Simulation summary

HSE run on hexagonal Sc3NiGa3Ge2 [P-62m, No. 189] finished: cell volume V = 151.2 Å³, number of formula units Z = 1
GGA-PBEsol run on monoclinic FeCoSnSi3 [C2, No. 5] finished: unit-cell volume = 160.4 Å³, number of atoms in the cell = 12